{"formula": "Mo2Sr5N7", "sg": "P-1", "case": "O_{N} defect, Wyckoff position 2i (0.47, 0.35, 0.42), at the chemical potential limit that most favours the defect", "xc": "r²SCAN with HSE06 band edges", "remark": "further charges may be stable", "defect formation energy ΔHD,q (q = 0, EF = EV) [eV]": 1.08, "defect formation energy ΔHD,q (q = -1, EF = EV) [eV]": 3.58}
{"formula": "1L MoS2 supported on As (0001)", "xc": "r²SCAN+rVV10", "work of separation without relaxation [J/m^2]": 0.276, "sheet-to-surface distance [Å]": 3.37, "contact work function [eV]": 4.26, "shift of the vacuum level caused by the 2D overlayer [eV]": 0.222}